1. β-AgVO3 [#8], Sr atom occupying an Ag lattice site, site 2a at 0.3 0 0.91: r²SCAN with HSE06 band edges (remark: further charges may be stable) transition level above valence band (+1/0) 2.45 eV, transition level below conduction band (+1/0) 0.40 eV